Computed values

With DFT (r2SCAN), we obtain for AgZnAsO4 [I-4] (remark: signs depend on the cell's orientation) a piezoelectric coefficient e14 of -0.34 C m⁻², a piezoelectric coefficient e15 of -0.30 C m⁻², a piezoelectric coefficient e31 of -0.68 C m⁻² and a piezoelectric coefficient e36 of -0.44 C m⁻².
With DFT (r2SCAN), we obtain for orthorhombic Zn₂InPN₄ [Pmn2₁, orthorhombic] (remark: signs depend on the cell's orientation) a piezoelectric coefficient e15 of -0.40 C m⁻², a piezoelectric coefficient e24 of -0.46 C m⁻², a piezoelectric coefficient e31 of -0.61 C m⁻², a piezoelectric coefficient e32 of -0.53 C m⁻² and a piezoelectric coefficient e33 of 0.93 C m⁻².
Calculations on monoclinic TlV₅S₈ [Cm, monoclinic] with r²SCAN and HSE06 (remark: signs depend on the cell's orientation) yield a piezoelectric coefficient e11 of 0.16 C m⁻², a piezoelectric coefficient e12 of 0.12 C m⁻², a piezoelectric coefficient e13 of -0.12 C m⁻², a piezoelectric coefficient e15 of -0.03 C m⁻², a piezoelectric coefficient e24 of -0.17 C m⁻² and a piezoelectric coefficient e26 of 0.19 C m⁻².
With r²SCAN+rVV10 and r²SCAN, we obtain for orthorhombic Sr₂ZnSbP [Cmc2₁, orthorhombic] (remark: signs depend on the cell's orientation) a piezoelectric coefficient e15 of -0.02 C m⁻², a piezoelectric coefficient e24 of -0.17 C m⁻², a piezoelectric coefficient e31 of 0.11 C m⁻², a piezoelectric coefficient e32 of -0.23 C m⁻² and a piezoelectric coefficient e33 of 0.02 C m⁻².
Calculations on monoclinic ordered In₀.₂₅Al₀.₇₅N [Cm, monoclinic] with DFT (r2SCAN) (remark: signs depend on the cell's orientation) yield a piezoelectric coefficient e31 of 0.68 C m⁻², a piezoelectric coefficient e32 of -0.42 C m⁻², a piezoelectric coefficient e33 of -0.08 C m⁻² and a piezoelectric coefficient e35 of 0.03 C m⁻².
With DFT (r2SCAN), we obtain for half-Heusler TiPtSn (remark: signs depend on the cell's orientation) a piezoelectric coefficient e14 of -0.52 C m⁻².
Calculations on tetragonal AgMg₂GaTe₄ [I-42m, tetragonal] with r²SCAN+rVV10 and r²SCAN (remark: signs depend on the cell's orientation) yield a piezoelectric coefficient e14 of -0.11 C m⁻² and a piezoelectric coefficient e36 of -0.06 C m⁻².
With r²SCAN+U and HSE06, we obtain for MnP4O12 [P21] (remark: signs depend on the cell's orientation) a piezoelectric coefficient e34 of 0.08 C m⁻² and a piezoelectric coefficient e36 of 0.02 C m⁻².
Calculations on Ag3TaSe4 [P-43m] with r²SCAN+rVV10 and r²SCAN (remark: signs depend on the cell's orientation) yield a piezoelectric coefficient e14 of -0.06 C m⁻².
With DFT (r2SCAN), we obtain for monoclinic Y₄Al₄O₁₁ [Pm, monoclinic] (remark: signs depend on the cell's orientation) a piezoelectric coefficient e11 of 0.24 C m⁻², a piezoelectric coefficient e12 of 0.17 C m⁻², a piezoelectric coefficient e13 of 0.36 C m⁻², a piezoelectric coefficient e15 of 0.35 C m⁻², a piezoelectric coefficient e24 of 0.26 C m⁻² and a piezoelectric coefficient e26 of -0.32 C m⁻².
Calculations on tetragonal ordered Mg₀.₅Hg₀.₂₅Zn₀.₂₅S [I-42m, tetragonal] with DFT (r2SCAN) (remark: signs depend on the cell's orientation) yield a piezoelectric coefficient e14 of -0.30 C m⁻² and a piezoelectric coefficient e36 of -0.34 C m⁻².
Calculations on monoclinic KLaGeSe₄ [P2₁, monoclinic] with r²SCAN+rVV10 and r²SCAN (remark: signs depend on the cell's orientation) yield a piezoelectric coefficient e34 of -0.03 C m⁻² and a piezoelectric coefficient e36 of 0.04 C m⁻².
With DFT (r2SCAN), we obtain for rhombohedral CdGaPS [R3m, rhombohedral] (remark: signs depend on the cell's orientation) a piezoelectric coefficient e15 of -0.06 C m⁻², a piezoelectric coefficient e22 of -0.04 C m⁻², a piezoelectric coefficient e31 of -0.09 C m⁻² and a piezoelectric coefficient e33 of 0.15 C m⁻².